Calculated properties

## CaNiAl [Pnma, orthorhombic]
r²SCAN results
energy above hull: 109 meV/atom
cohesive energy: 3.78 eV/atom
states at Fermi level: 0.50 per eV per atom
unenhanced Sommerfeld coefficient: 3.51 mJ/(mol K²)
density: 3.75 g/cm³

## La2PtAu3 [Pmm2, orthorhombic]
r²SCAN results
energy above hull: 27 meV/atom
cohesive energy: 4.90 eV/atom
states at Fermi level: 0.59 per eV per atom
unenhanced Sommerfeld coefficient: 8.28 mJ/(mol K²)
density: 12.2 g/cm³
formation energy with spin-orbit coupling: -0.934 eV/atom